The N self-interstitial (N_i) in orthorhombic magnesium silicon nitride in Pna2_1 was studied in HSE06, where its trap level E_t − E_v (+2/+1) equals 0.69 eV, its trap depth E_c − E_t (+2/+1) equals 4.84 eV, its trap level E_t − E_v (+1/0) equals 1.52 eV, its trap depth E_c − E_t (+1/0) equals 4.01 eV, its trap level E_t − E_v (0/−1) equals 2.44 eV and its trap depth E_c − E_t (0/−1) equals 3.09 eV.

Within rVV10, a sheet of Ge4SSe3 in P21/m (3 layers) is found to have a cleavage energy E_cl of 0.51 J m⁻².

rhombohedral Ti6ZnC in R-3 was studied in r²SCAN, where its bare plasma frequency ω_pl equals 2.13 eV, its root mean square (RMS) electron velocity on the Fermi surface equals 1.75 ×10⁵ m/s, its ρ_0λ product equals 20.5 ×10⁻¹⁶ Ω m², its lowest plasma frequency ω_p equals 2.13 eV, its Drude plasma energy (maximum over directions) equals 2.14 eV and its resistivity scaling figure of merit ρλ for the best axis equals 20.1 ×10⁻¹⁶ Ω m².

Within r2SCAN+U, RaSrCuO3 in C2/m is found to have a calculated bandgap of 1.59 eV.

Within HSE06, a vacancy–O defect pair (Vac_Si–O_C) in 4H-silicon carbide (remark: v_Si can rearrange into a lower defect) is found to have an E_bind (p-type limit, E_F = E_v, energy released on pairing) of 2.21 eV, an E_bind (E_F = E_v + E_g/2, energy released on pairing) of 4.06 eV and an E_bind (neutral defects, energy released on pairing) of 5.64 eV.

chalcopyrite silver gallium telluride (temperature: 600, bands: hse06, carriers: holes, doping: 19) was studied in AMSET without the carriers' screening of phonons (r2SCAN's bands fitted to HSE06's, with spin-orbit coupling), where its hole mobility at 600 K (AMSET) equals 66 cm2/V·s, its second-best-axis μ_p at 600 K computed with AMSET equals 61 cm2/V·s, its fraction of hole scattering due to polar phonons in the pure crystal at 600 K equals 91 %, its 1/τ_POP (holes, pure crystal, 600 K) equals 52.4 per ps, its AMSET-calculated mobility at 600 K for a hole concentration of 10¹⁹ cm⁻³ equals 48 cm2/V·s and its p-type conductivity at p = 10¹⁹ cm⁻³ and 600 K (AMSET) equals 77 S/cm.

CB electrons in tetragonal Rb4OBr2 in I4/mmm was studied in HSE06 with spin–orbit coupling, where its Seebeck coefficient S at T = 900 K and doping concentration 1e+18 cm⁻³ equals -522 μV/K, its Seebeck coefficient S at T = 900 K and doping concentration 1e+19 cm⁻³ equals -326 μV/K and its Seebeck coefficient S at T = 900 K and doping concentration 1e+20 cm⁻³ equals -146 μV/K.

Within r²SCAN, tetragonal ordered Sr0.25Ca0.75S in P4/mmm is found to have a K_0 of 58 GPa.

Within r²SCAN, U4B3C5 in Pmm2 (+1.2% uniaxial strain along [100]) is found to have a V/N of 11.7 Å^3/atom.

Within PBEsol, monoclinic AlGa2P2Sb in Cm (+2% biaxial strain in (100), no Poisson relaxation) is found to have a calculated bandgap of 0.71 eV.

Within mBEEF, the (101) surface of tetragonal SrMnSb2 in P4/nmm (12.2 Å thick) (remark: not the ground state) is found to have a net magnetization of 0.83 μ_B/atom.

Within r2SCAN+rVV10, C2/m Nb6C5(11-1) on Fm-3m TiC(100) is found to have an ideal work of separation of 3.14 J m⁻², a minimum atom–atom distance between film and substrate of 2.08 Å and a ΔΦ (film relative to the substrate) of -0.996 eV.

Within r2SCAN+rVV10, the (105) surface of tetragonal Li2CuSn2 in I4_1/amd is found to have a vacuum work function of 3.82 eV.

Fr2KYbCl6 in Fm-3m was studied in r2SCAN+rVV10, where its magnetization equals 0.035 T.

Within r²SCAN, orthorhombic MgGa2O4 (magnesium gallate) in Cmcm is found to have a lowest Γ-point phonon frequency excluding acoustic modes (imaginary reported as negative) of 55.57 cm^-1.

Within r2SCAN+rVV10, tetragonal TlPbAcBr6 in P4_2nm is found to have a V/N of 41.0 Å^3/atom.

Within r2SCAN+rVV10, Ir(001) on V2C(110) (ζ-Fe2N structure) (remark: this method failed its lab check) is found to have an ideal work of separation of 5.56 J m⁻², a min(W_sep, 2γ_metal) of 5.56 J m⁻² and a wetting angle θ of 56 deg.

Within r²SCAN, monoclinic Ca5Rh2Zn5 in C2/m is found to have a second-order elastic constant C46 of 4.9 GPa.

Co3Al2Si3O12 in Ia-3d was studied in r2SCAN+U and HSE06, where its highest polar LO phonon frequency equals 1036 cm^-1.

tetragonal C6H4MoN6O8Zn2 in I-42m was studied in r2SCAN+rVV10 and r2SCAN, where its maximum e_33 over all directions equals 0.03 C/m², its highest shear-mode piezoelectric charge coefficient equals 6.6 pC/N, its abs(d_h) equals 0.0 pC/N, its maximum thickness-mode electromechanical coupling coefficient k_t² equals 0.3 %, its maximum thickness-shear-mode (TSM) coupling coefficient k² equals 0.7 % and its largest thin-film piezoelectric coefficient e_31,f equals 0.09 C/m².

Within TM, trigonal Ba3SrFe2Se9 in P3m1 (remark: not the ground state; doubtful: it includes the strain energy of another functional's geometry) is found to have a formation enthalpy of -1.05 eV per atom.

monoclinic LaMoO4F (lanthanum fluoride molybdate) in C2/m was studied in r²SCAN, where its formation enthalpy equals -3.04 eV per atom.

Within r2SCAN+rVV10, C32H20N4 in P-1 is found to have a second-order elastic constant C24 of 6.0 GPa, a second-order elastic constant C25 of -2.7 GPa, a second-order elastic constant C26 of 0.4 GPa, a second-order elastic constant C34 of 3.9 GPa, a second-order elastic constant C35 of -6.5 GPa and a second-order elastic constant C36 of 0.5 GPa.

Within r²SCAN, orthorhombic CdP2 (cadmium diphosphide) in Pna2_1 is found to have a fixed-lattice dE_VBM/dT at 300 K of 0.19 meV/K, a VBM ZPR (fixed lattice) of 29 meV and a valence band edge shift at 300 K (fixed lattice) of 70 meV.